* LiNbO3-type magnesium titanate: DFT-PBEsol c$_{13}$ 97.77 GPa, c$_{33}$ 265.2 GPa, c$_{44}$ 73.33 GPa, Poisson's ratio from the Hill-averaged bulk and shear moduli 0.289
* orthorhombic TiRu$_{6}$Al (Pmm2): hybrid DFT (HSE06) computed band gap 0.0 eV
* monoclinic SrAg$_{2}$In$_{3}$ (C2/m): phonons alone in r²SCAN, at 300 K electron λ$_{mfp}$ (300 K, r2SCAN) 8.2 nm
* hexagonal MgB$_{2}$ (10$\bar{1}$1) grown on α-CaF$_{2}$ (110): r²SCAN+rVV10 shortest film–substrate distance 2.00 angstrom, interface dipole Δ 1.43 eV
* FeB2 (Pmmn), on the lattice of RuB2: DFT (r2SCAN) lowest zone-centre optic mode frequency (negative when imaginary) 170.8 cm^-1
* Cu3ZnCr8Se16 (R3m), at 600 K: DFT (r2SCAN) third- to second-order force ratio F$_{3}$/F$_{2}$ in percent at classical thermal displacements 27, 100 × τ$_{4ph}$⁻¹/τ$_{total}$⁻¹ for heat-carrying modes 12, 100 × κ$_{C}$/(κ$_{P}$ + κ$_{C}$) 7
* Mg5AuZn4 (P4/mmm): DFT (r2SCAN) bare plasma frequency ω$_{pl}$ 7.81 eV, rms electron group velocity at E$_{F}$ 11.8 ×10⁵ m/s, electrical resistivity times electron MFP 10.0 ×10⁻¹⁶ Ω m², minimum plasma frequency 7.51 eV, maximum plasma energy ħω_p 7.96 eV, resistivity × MFP along the best axis 9.57 ×10⁻¹⁶ Ω m²
* tetragonal magnesium boron nitride (P4/mmm), uniaxial [001] strain of -2.4%: mBJ computed lowest direct bandgap 1.047 eV
* hexagonal Ba$_{3}$HfSe$_{5}$ (P6$_{3}$/mcm): DFT (r2SCAN) average volume per atom 29 Å³/atom
* tetragonal Rb$_{4}$RhAsCl$_{12}$ (P4/mmm): r²SCAN+rVV10 average Bader volume of Rb 26.0 Å^3, average Bader volume of Rh 12.9 Å^3, average Bader volume of As 10.4 Å^3, average Bader volume of Cl 28.4 Å^3
* Zr5TiGa3 (P63/mcm): DFT (r2SCAN) number of electrons in occupied 4d states per Zr atom 3.1, DOS-weighted average of E − E$_{F}$ over occupied Zr 4d states -1.52 eV, number of electrons in occupied 3d states per Ti atom 2.8, DOS-weighted average of E − E$_{F}$ over occupied Ti 3d states -1.29 eV, number of electrons in occupied 4s states per Ga atom 1.1, DOS-weighted average of E − E$_{F}$ over occupied Ga 4s states -6.62 eV
* orthorhombic Mg$_{6}$PtSn$_{2}$ (Immm): DFT (r2SCAN) elastic constant C$_{11}$ 95.7 GPa, elastic constant C$_{12}$ 28.5 GPa, elastic constant C$_{13}$ 32.0 GPa, elastic constant C$_{22}$ 79.2 GPa, elastic constant C$_{23}$ 45.0 GPa, elastic constant C$_{33}$ 69.9 GPa
* Hf3FeNi2 (Cmmm): DFT (r2SCAN) nearest-neighbour bond length d(Hf–Fe) 2.73 angstrom, nearest-neighbour bond length d(Hf–Ni) 2.73 angstrom
* triclinic C$_{17}$H$_{22}$B$_{10}$ (P$\bar{1}$), pressure: 0.5 GPa: rVV10 (remark: doubtful) directionally averaged hole effective mass (harmonic mean) 3.861 m_e
* α-B (R-3m), +1.2% biaxial strain in the (0001) plane: DFT-PBEsol lowest zone-centre optic mode frequency (negative when imaginary) 486.0 cm^-1, orientationally averaged electronic relative permittivity ε$_{r}$,∞ 9.473, long-wavelength refractive index n$_{∞}$ averaged over polarisation directions 3.078, Δn (n$_{e}$ − n$_{o}$) -0.444 [experiment: unstrained B (beta-rhombohedral, R-3m): electronic permittivity = 8.4 (polycrystal, short-wavelength side of the 21 um absorption band); unstrained B (phase not stated): refractive index = 3.42 (polycrystal, at 550 nm, about 1000 ppm impurities, mainly carbon)]
* orthorhombic Hg$_{2}$CdSeS$_{2}$ (Cmc2$_{1}$), conduction-band electrons: r²SCAN with spin–orbit coupling (remark: The undoped crystal's own electrons and holes change the coefficient by 10 μV/K or more up to 10¹⁸ per cm³ at 600 K and up to 10¹⁸ at 900 K, and the second set's often at heavier doping and lower temperature too. Those values hang on the gap, and on giving electrons and holes the same relaxation time. r2SCAN usually makes a gap too narrow. HSE06 gives these bands a gap of 0.79 eV) absolute Seebeck coefficient S(T = 600 K) at doping level N = 1e+18 cm⁻³ -187 μV K⁻¹, absolute Seebeck coefficient S(T = 600 K) at doping level N = 1e+19 cm⁻³ -90 μV K⁻¹